Calculated properties

Q: What does HSE06 hybrid DFT give for Ca$_2$GdYLi$_4$Pb$_4$ [C2/m, monoclinic]?
A: The unit cell volume is 606.4 Å³ and the number of formula units Z is 2.

Task: estimate the r2SCAN+SOC result for VP$_2$ [C2/m, monoclinic].
Answer: unit cell volume 163.5 Å³ and number of atoms in the cell 12

Q: What does PW91 give for GeS [R3m, rhombohedral]?
A: The unit cell volume (hexagonal axes, 6 atoms) is 124.9 Å³.

Q: What does HSE06 hybrid DFT give for RuO$_2$ [C2/m, monoclinic]?
A: The unit cell volume (Z = 6) is 198.1 Å³.

Task: estimate the PET-OMat-S (machine-learned potential) result for Na$_2$Au$_2$Ba$_2$Te$_3$Se [P1, triclinic].
Answer: unit cell volume 354.1 Å³ and number of formula units Z 1

Q: What does DFT-LDA give for 3R-BN?
A: The unit cell volume (hexagonal axes, Z = 3) is 51.90 Å³ and the volume per atom is 8.651 Å³.

Q: What does r2SCAN meta-GGA give for TlAgI$_2$ [I4/mcm, tetragonal]?
A: The unit cell volume (16 atoms) is 550.6 Å³ and the volume per atom is 34.41 Å³.

Q: What does SevenNet-l3i5 (machine-learned potential) give for orthorhombic Hf2ZrGeS8 [#65]?
A: The unit cell volume is 538.1 Å³ and the number of formula units Z is 2.

Task: estimate the r2SCAN meta-GGA result for AlSbO4 [Cmmm].
Answer: unit cell volume (12 atoms) 122.4 Å³

Task: estimate the r2SCAN+rVV10 result for Tl$_4$HgI$_2$Br$_4$ [P4/mnc, tetragonal].
Answer: unit cell volume 722.9 Å³ and number of atoms in the cell 22

Q: What does rev-vdW-DF2 give for HgB$_2$CSi [Pmn2$_1$, orthorhombic]?
A: The unit cell volume is 137.8 Å³, the number of atoms in the cell is 10 and the volume per atom is 13.78 Å³.

Task: estimate the GGA-PBEsol result for MoWTl$_2$O$_8$ [Immm, orthorhombic].
Answer: unit cell volume 317.5 Å³ and number of atoms in the cell 24

Task: estimate the GGA-PBE result for LiCuO2 [C2/m].
Answer: unit cell volume (8 atoms) 78.56 Å³

Task: estimate the r2SCAN+D3(BJ)-ATM result for C$_{16}$H$_4$Cl$_4$N$_4$ [P-1, triclinic].
Answer: unit cell volume 354.9 Å³, number of atoms in the cell 28 and volume per atom 12.68 Å³

Q: What does r2SCAN meta-GGA give for ScGaSi$_2$O$_7$ [C2, monoclinic]?
A: The unit cell volume is 238.2 Å³ and the number of atoms in the cell is 22.

Q: What does PET-OMat-S (machine-learned potential) give for TiNbCP [R3m, rhombohedral]?
A: The unit cell volume (hexagonal axes, Z = 3) is 160.4 Å³.